Simulation summary

compound, symmetry, method, result
YGe₂TaO₈, "I4̄m2, No. 119", r2SCAN, cell volume (24 atoms) 284.7 Å³; volume per atom 11.86 Å³
RbCsTl₂BrCl₃, "Pm, No. 6", PET-OMAD-S (machine-learned potential), cell volume (8 atoms) 286.4 Å³; volume per atom 35.80 Å³
Sn₁₂Si₇Ge, "Pm, No. 6", PBEsol, cell volume 571.5 Å³; number of atoms in the cell 20; volume per atom 28.58 Å³
Tl₂AgPS₄, "C222, No. 21", rev-vdW-DF2, cell volume (16 atoms) 377.4 Å³
Ga₄Al₂N₄SbP, "Cm, No. 8", MACE-MPA-0 (machine-learned potential), cell volume (24 atoms) 392.9 Å³
Cs₃Ta₃O₆(BO₃)₂, "P31m, No. 157", r2SCAN, cell volume (Z = 1) 279.6 Å³
Cd5SeTe4, R3m, PBEsol, cell volume (hexagonal axes) 992.8 Å³; number of atoms in the cell 30; volume per atom 33.09 Å³
BiZr2O2, I4/mmm, r2SCAN, cell volume 162.9 Å³; number of formula units Z 2